First-principles data

Q: What does AM05 give for BaPdZn2Si (space group I4mm)?
A: The conventional cell volume (10 atoms) is 200.3 Å³ and the volume per atom is 20.03 Å³.

Q: What does hybrid DFT (HSE06) give for Ba2ZnO2Br2 (space group C2/m)?
A: The unit-cell volume is 354.2 Å³ and the number of formula units Z is 2.

Q: What does GFN1-xTB (tight binding) give for Si3C (space group P-4m2)?
A: The volume of the conventional unit cell (Z = 1) is 64.15 Å³ and the volume per atom is 16.04 Å³.

Task: estimate the r²SCAN+rVV10 result for PbGeTeO6 (space group P312).
Answer: unit cell volume (Z = 1) 122.0 Å³

Q: What does SevenNet-l3i5 (machine-learned potential) give for Sc2InGa2N5 (space group C2/m)?
A: The cell volume V is 224.0 Å³ and the number of atoms in the cell is 20.

Task: estimate the DFT (r2SCAN) result for RbNi12CuZn9Sb2 (space group P4mm).
Answer: unit-cell volume (25 atoms) 351.8 Å³

Task: estimate the PBEsol+U result for Ag2HgSiSTe3 (space group Cm).
Answer: conventional cell volume (Z = 2) 450.2 Å³

Q: What does DFT (r2SCAN) give for SrRuRhSb2 (space group I-4m2)?
A: The volume of the unit cell is 227.7 Å³, the number of formula units Z is 2 and the volume per atom is 22.77 Å³.

Task: estimate the DFT (r2SCAN) result for CsRbBr2 (space group P4/mmm).
Answer: unit cell volume 151.4 Å³, number of formula units Z 1 and volume per atom 37.86 Å³

Task: estimate the DFT (PBEsol) result for V2RhAuNi8 (space group P-4m2).
Answer: volume of the unit cell (12 atoms) 138.6 Å³

Task: estimate the DFT (r2SCAN) result for double perovskite La2MgHfO6.
Answer: volume of the conventional unit cell (Z = 2) 263.0 Å³

Task: estimate the DFT (PBE) result for Ba4MnFe3O12 (space group Im-3).
Answer: unit cell volume (Z = 2) 500.0 Å³

Task: estimate the DFT (r2SCAN) result for RbNa5As2 (space group Immm).
Answer: cell volume 509.3 Å³ and number of formula units Z 2

Q: What does DFT (PBEsol) give for Na6Si2O7 (hexasodium disilicate) (space group C2/m)?
A: The cell volume (90 atoms) is 1278 Å³.

Q: What does PET-OMat-S+D3(BJ) (machine-learned potential) give for HgBi2TiO6 (space group P4mm)?
A: The cell volume (Z = 1) is 152.5 Å³ and the volume per atom is 15.25 Å³.

Q: What does DFT (r2SCAN) give for bcc tantalum metal?
A: The volume of the conventional unit cell is 36.34 Å³ and the number of atoms in the cell is 2.